compound	symmetry	theory	result
rhombohedral MgZn₄S₅	R3m	PET-OMAD-S+D3(BJ) (machine-learned potential)	volume of the unit cell (hexagonal axes) 578.3 Å³; number of atoms in the cell 30
YSc5S6	C2/m	r2SCAN	volume of the unit cell 438.2 Å³; number of formula units Z 2
monoclinic NbTaCu₂Al₄	C2	BEEF-vdW	volume of the unit cell (48 atoms) 740.2 Å³
tetragonal Pb₃HgSe₄	P4/mmm	r2SCAN	volume of the unit cell (Z = 1) 225.1 Å³; volume per atom 28.13 Å³
SnV2O6	C2/c	HSE06	volume of the unit cell 411.6 Å³; number of atoms in the cell 36; volume per atom 11.43 Å³
Tc3Co	P63/mmc	PBEsol	volume of the unit cell 103.5 Å³; number of formula units Z 2
hexagonal BaIn₂	P6/mmm	WC	volume of the unit cell 96.97 Å³; number of atoms in the cell 3
rhombohedral Y₂HfB₆	R-3m	PBEsol	volume of the unit cell (hexagonal axes, Z = 3) 298.9 Å³
orthorhombic Sc₂GaAl	Cmmm	PET-OMAD-S (machine-learned potential)	volume of the unit cell (8 atoms) 147.7 Å³
monoclinic Sr₃MgGeP₄	Pc	r2SCAN	volume of the unit cell 1855 Å³; number of atoms in the cell 72
tetragonal Cu₃₂Hg₁₅MnO₆₄	I-4	r2SCAN+U	volume of the unit cell 2466 Å³; number of atoms in the cell 224
RhPd3PtZn5	R3m	r2SCAN	volume of the unit cell (hexagonal axes, 30 atoms) 413.7 Å³; volume per atom 13.79 Å³
Nd3ZnAlO7	P63	r2SCAN	volume of the unit cell 316.6 Å³; number of atoms in the cell 24
monoclinic AgCuO₂	P2₁/c	r2SCAN	volume of the unit cell 92.56 Å³; number of atoms in the cell 8
ScTiNO2	I212121	r2SCAN	volume of the unit cell (Z = 4) 216.1 Å³
rhombohedral NiAl₂GeO₆	R3	r2SCAN+U	volume of the unit cell (hexagonal axes) 269.7 Å³; number of formula units Z 3
monoclinic Sn₄PbGeTe₆	C2/m	PET-OMAD-S (machine-learned potential)	volume of the unit cell (24 atoms) 730.9 Å³
tetragonal YPdAs₂	P4/nmm	r2SCAN+D3(BJ)	volume of the unit cell (Z = 2) 153.8 Å³; volume per atom 19.23 Å³
KTaO3	Amm2	PBE	volume of the unit cell 130.8 Å³; number of atoms in the cell 10
tetragonal Au₃Al₂	I4/mmm	r2SCAN	volume of the unit cell (10 atoms) 164.7 Å³; volume per atom 16.47 Å³
trigonal Sc₃AsO₆	P-3	r2SCAN+D4	volume of the unit cell 520.8 Å³; number of formula units Z 4
Ru2SiGe	P-3m1	PET-OMAD-S (machine-learned potential)	volume of the unit cell (12 atoms) 154.7 Å³
tetragonal Ba₄H₄At₃Cl	I4mm	r2SCAN	volume of the unit cell (Z = 2) 719.9 Å³
zinc-blende WN	-	PET-OMat-S (machine-learned potential)	volume of the unit cell (Z = 4) 101.1 Å³